Task: estimate the GGA-PBEsol result for BiCoY6Sb (P-6) ((10-10)-plane biaxial strain: +2%) (remark: doubtful: the average over energy may be far from the value at the Fermi level itself, and can even change the other way).
Answer: density of states within about 0.2 eV of the Fermi energy 1.292 states/eV per atom

Q: What does r²SCAN give for Ca2Mg(CO3)3 (P31c)?
A: The elastic constant C11 is 175 GPa, the elastic constant C12 is 80.3 GPa, the elastic constant C13 is 57.6 GPa, the elastic constant C33 is 117 GPa, the elastic constant C44 is 18.3 GPa and the elastic constant C15 is 5.2 GPa.

Q: What does r²SCAN give for Al2B3O8H (Fmm2)?
A: The shear modulus of elasticity is 175 GPa and the E-modulus is 424 GPa.

Task: estimate the r²SCAN result for layered perovskite Cs3Sb2Br9(10-10) surface.
Answer: γ_surf 0.10 J/m^2

Task: estimate the HSE06 result for half-Heusler MgPtSb (F-43m) (+0.5% biaxial strain in the (110) plane).
Answer: min. optical phonon freq. at Γ (imag. as negative) 134.8 cm^-1

Task: estimate the r2SCAN+rVV10 result for Tc3Mo3RbCsSb3Se3 (P2_1/m).
Answer: density ρ 6.35 g/cm3, energy relative to the most stable decomposition products 81 meV per atom and cohesion energy 4.47 eV/atom

Q: What does r²SCAN give for CuSbF6 (P-31c)?
A: The average volume of copper atoms by Bader partitioning is 11.2 Å³, the average volume of antimony atoms by Bader partitioning is 9.0 Å³ and the average volume of fluorine atoms by Bader partitioning is 15.1 Å³.

Task: estimate the HSE06 result for Ca6N3H2I (P-3m1).
Answer: theoretical Eg 2.80 eV

Task: estimate the PET-MAD-S 1.6 (machine-learned potential) result for Th2NiMgN4 (Pmm2).
Answer: min. optical phonon freq. at Γ (imag. as negative) 75.12 cm^-1

Q: What does HSE06 give for F substituting for S in CuY3GeS7 (P6_3) (6c site (0.1, 0.26, 0.55))?
A: The transition level (+/-) above Ev is 2.26 eV and the transition level (+/-) below Ec is 0.60 eV.

Task: estimate the r2SCAN with HSE06 band edges result for a missing Sr atom in Ca2SrO3 (P-3m1).
Answer: zero-phonon line energy E_ZPL for capture of an electron by the defect with charge -1 3.75 eV, dFC (electron capture, initial charge state -1) 0.93 eV, avg. phonon energy (e⁻ capture at q = -1) 45 meV, lower limit of the Huang-Rhys parameter for electron capture at q = -1 20.5, classical barrier for nonradiative electron capture in the -1 charge state 2.14 eV and luminescence peak if a centre of charge -1 captures an electron radiatively 2.82 eV

Task: estimate the r2SCAN shifted to the HSE06 gap result for InAgF4 (Cmmm).
Answer: RI at 589 nm (along a) 1.59, nb(589 nm) 1.54 and refractive index n in the crystallographic c direction at λ = 589 nm 1.58

Task: estimate the r2SCAN+rVV10 result for C12H8Ag2N4 (C2/c).
Answer: number of electrons in occupied 1s states per H atom 0.7 and barycentre of the filled part of the H 1s band referenced to the valence band edge Ev -7.01 eV

Q: What does r2SCAN+rVV10 give for Ca3AsBr3(110) surface (Pm-3m) (terminated by a half-occupied layer of Ca2Br2 over CaAsBr, from the bulk band edges)?
A: The surface ionization energy is 3.51 eV.

Task: estimate the r²SCAN result for ordered Sc7Zr0.5Ti0.5 (Amm2).
Answer: on-site magnetic moment m_Zr 0.04 Bohr magnetons and on-site magnetic moment m_Ti -0.84 Bohr magnetons

Q: What does r2SCAN+rVV10 give for cubic TiC (100) on monoclinic In2Ge2O7 (010)?
A: The minimum distance across the interface d_min is 2.10 Å and the interfacial dipole energy is -0.47 eV.

Q: What does r²SCAN give for PuCoBaS3 (Cmcm)?
A: The absolute value of the nuclear quadrupole coupling constant of cobalt is 28.8 MHz and the highest ν_NQR(Co) is 6.05 MHz.

Task: estimate the r²SCAN result for Pt3Zn4 (R-3m).
Answer: hyperbolic window width 0.00 eV and average interband ε₂ between 800 and 2500 nm 38

Task: estimate the r2SCAN with HSE06 band edges result for interstitial Cs in Cs3LiTi7O16 (P1) (in the growth that favours it most) (remark: further charges may be stable).
Answer: defect formation energy with EF halfway between the VBM and CBM 0.17 eV

Task: estimate the r²SCAN result for LaTiNbO6 (C2).
Answer: number of electrons in occupied 4d states per Nb atom 2.5, barycentre of the filled part of the Nb 4d band referenced to the valence band edge Ev -3.43 eV, number of electrons in occupied 2p states per O atom 4.8 and barycentre of the filled part of the O 2p band referenced to the valence band edge Ev -1.89 eV

Q: What does GGA-PBEsol give for ZnCdMgO3 (P3m1)?
A: The min. optical phonon freq. at Γ (imag. as negative) is 47.29 cm^-1.

Q: What does r2SCAN with HSE06 band edges give for C on N's site in Ba4TiN4 (P-1) (site 2i at 0.08 0.64 0.14, in equilibrium with the phases into which the crystal would decompose)?
A: The defect formation energy with EF halfway between the VBM and CBM is 4.54 eV.

Task: estimate the HSE06 result for scheelite-type OsKO4.
Answer: maximum magnitude of the atomic-sphere moment μ(Os) 0.32 Bohr magnetons

Q: What does PET-OMat-S (machine-learned potential) give for spinel Ni2GeO4 ((001)-plane biaxial strain: -2%)?
A: The min. optical phonon freq. at Γ (imag. as negative) is 145.4 cm^-1.